According to PET-OMat-S (machine-learned potential), Fe2Pd6CuAg (space group Cm) has a shear modulus (Hill average) of 39.27 GPa, a Young's modulus (Hill average) of 107.8 GPa, a highest zone-centre vibration of the computed cell of 231.0 cm⁻¹, a Poisson's ratio (Hill average) of 0.373, a longitudinal speed of sound in a polycrystal of 4.312 km/s and a transverse speed of sound in a polycrystal of 1.941 km/s.
According to SevenNet-l3i5 (machine-learned potential), Ti8Co6PdPt (space group P2/m) has a shear modulus (Hill average) of 27.40 GPa, a Young's modulus (Hill average) of 77.53 GPa, a Poisson's ratio (Hill average) of 0.415, a longitudinal speed of sound in a polycrystal of 4.930 km/s, a transverse speed of sound in a polycrystal of 1.883 km/s and an elastic Debye temperature of 264.2 K.